Crystal, Space group, Functional, Hole complexity factor (G0W0), Hole mass mh at the G_0W_0 level (min. over directions) [m_e], "mh* (G0W0, heaviest direction) [m_e]", Assured G₀W₀ valence-band complexity factor, "Assured m*_DOS,h (G₀W₀) [m_e]"
ordered BeTe0.5Se0.5, I-42d, G₀W₀@r2SCAN, 1.0, 0.50, 0.57, 1.0, 0.54